Calculated properties

formula, space group, functional, remark, result
Ca2NiReO6, P21/c, DFT-r2SCAN, -, magnetic moment 1.0 μB/formula unit
TiV3O8, Immm, DFT-r2SCAN, another spin order may be lower, total spin moment per formula unit 3.0 μB
ZnWN2, P6_3mc, DFT-r2SCAN, -, net magnetic moment 0.00 μB/formula unit
AlB2-type VB2, P6/mmm, rVV10, -, magnetic moment per formula unit 0.00 μB
Hf2TaSi2, P4/mbm, DFT-PBEsol, -, total spin moment per formula unit 0.00 μB
Pu11Ru4Sn9, Cmmm, DFT-r2SCAN, -, magnetic moment per formula unit 56.67 μB
Na2CeNpN4, P2/m, DFT-r2SCAN, -, net moment 0.00 μB/formula unit
TiBr2Cl, P1, r2SCAN+D3(BJ), another spin order may be lower, magnetic moment 1.0 μB per formula unit